WRhB (space group Cmcm) by DFT-r2SCAN => distance between nearest boron atoms 1.74 angstrom, NN Rh–B separation 2.19 angstrom, NN W–B separation 2.40 angstrom
Cs(HF)(H2PO4) (space group Pbca) by DFT-r2SCAN => NN H–O separation 1.01 angstrom, NN H–F separation 1.03 angstrom, NN P–O separation 1.51 angstrom, NN Cs–F separation 3.02 angstrom
Bi6VO12 (space group R-3) by DFT-r2SCAN => NN V–O separation 1.90 angstrom, NN Bi–O separation 2.17 angstrom
SmCoO3 (samarium cobaltate) (space group Pnma) by r2SCAN+U => NN Co–O separation 1.92 angstrom, NN Sm–O separation 2.30 angstrom
Ti2MnCoIr2Ga2 (space group P-4m2) by DFT-r2SCAN => NN Ti–Co separation 2.59 angstrom, NN Ti–Ir separation 2.59 angstrom, NN Co–Ga separation 2.60 angstrom, NN Ir–Ga separation 2.60 angstrom, NN Mn–Ga separation 2.65 angstrom
Li2BeSiSe4 (space group I-4) by DFT-r2SCAN => NN Be–Se separation 2.24 angstrom, NN Si–Se separation 2.28 angstrom, NN Li–Se separation 2.54 angstrom
SiAs4Te7 (space group P-3m1) by r2SCAN+rVV10 => NN As–Te separation 2.82 angstrom, NN Si–Te separation 2.86 angstrom
Zn2P2Se6 (zinc phosphorus triselenide) (space group R-3) by r2SCAN+rVV10 => NN P–Se separation 2.19 angstrom, NN Zn–Se separation 2.67 angstrom